formula, space group, functional, remark, result
Sr2CuZnGa2, Ibam, DFT-r2SCAN, -, volume of the unit cell (Z = 4) 571.7 Å³
rhombohedral beryllium zinc sulfide BeZnS₂, "R3m, no. 160", MACE-MPA-0 (machine-learned potential), -, unit cell volume (hexagonal axes) 207.9 Å³; number of formula units Z 3
tetragonal calcium zinc oxide Ca₃ZnO₄, "P4/mmm, no. 123", r2SCAN+rVV10, -, cell volume (Z = 1) 101.7 Å³; volume per atom 12.71 Å³
trigonal In₃NPAs, "P3m1, no. 156", MACE-MPA-0 (machine-learned potential), -, unit cell volume (6 atoms) 142.4 Å³; volume per atom 23.73 Å³
tetragonal Pt-Cu compound Pt₅Cu₄, "I4/mmm, no. 139", MACE-MPA-0 (machine-learned potential), -, unit-cell volume 254.6 Å³; number of atoms in the cell 18
CrRuAl3, Cmmm, DFT-r2SCAN, -, volume of the unit cell (Z = 12) 846.6 Å³
Bi24TaAs7S48, P1, r2SCAN+rVV10, -, unit cell volume (80 atoms) 2025 Å³
orthorhombic magnesium iron germanide MgFeGe, "Pnnm, no. 58", DFT-r2SCAN, -, volume of the conventional unit cell (Z = 4) 195.6 Å³; volume per atom 16.30 Å³
cubic Bi₄Ge₃O₁₂, "I-43d, no. 220", revPBE, -, unit cell volume (76 atoms) 1278 Å³
monoclinic Bi₂₄TcSb₇Se₄₈, "Cm, no. 8", r2SCAN+rVV10, -, unit-cell volume (Z = 2) 4664 Å³
Y6TeS12, R-3, PET-OMat-S (machine-learned potential), -, cell volume V (hexagonal axes) 1371 Å³; number of atoms in the cell 57; volume per atom 24.05 Å³
orthorhombic erbium bismuth tungsten oxide ErBiW₂O₉, "Pnma, no. 62", PBE+U, -, volume of the unit cell (52 atoms) 728.5 Å³
orthorhombic titanium tantalum boride TiTaB₃, "Cmcm, no. 63", DFT-r2SCAN, -, unit cell volume 192.5 Å³; number of formula units Z 4; volume per atom 9.623 Å³
monoclinic cesium potassium gold oxide Cs₂K₂Au₂O, "C2/m, no. 12", DFT-r2SCAN, -, cell volume V (14 atoms) 494.2 Å³
monoclinic InAl₂GaAsSb₃, "Pm, no. 6", PET-MAD-S 1.6 (machine-learned potential), -, cell volume 231.2 Å³; number of formula units Z 1
orthorhombic zirconium indium nitride Zr₃InN, "Cmcm, no. 63", r2SCAN+rVV10, -, cell volume 367.4 Å³; number of atoms in the cell 20
tetragonal calcium silver zinc silicide CaAgZnSi₂, "I-4m2, no. 119", mBEEF, -, conventional cell volume (10 atoms) 184.5 Å³
rhombohedral scandium sodium telluride ScNaTe₂, "R3m, no. 160", DFT-HSE06, -, "cell volume (hexagonal axes, 12 atoms) 385.2 Å³; volume per atom 32.10 Å³"
tetragonal Au-Al compound Au₅Al₃, "P4/mmm, no. 123", DFT-HSE06, -, unit cell volume 131.7 Å³; number of formula units Z 1; volume per atom 16.46 Å³
NaTiSe2, C2/c, DFT-PBEsol, doubtful: it relaxed to a cell whose proportions differ from the given one's by over 8%, conventional cell volume 339.7 Å³; number of atoms in the cell 16; volume per atom 21.23 Å³
Cs2Ag2TiTe4, P42/mcm, r2SCAN+rVV10, -, cell volume V (Z = 2) 632.9 Å³; volume per atom 35.16 Å³
orthorhombic cadmium mercury zinc telluride CdHgZn₃Te₅, "Imm2, no. 44", DFT-r2SCAN, -, unit cell volume 623.1 Å³; number of formula units Z 2
monoclinic Mg₂Zn₃Se₃Te₂, "Cm, no. 8", PET-OMAD-S+D3(BJ) (machine-learned potential), -, unit cell volume 505.2 Å³; number of atoms in the cell 20
BaBi2O6, P-31m, DFT-r2SCAN, -, cell volume V 157.3 Å³; number of atoms in the cell 9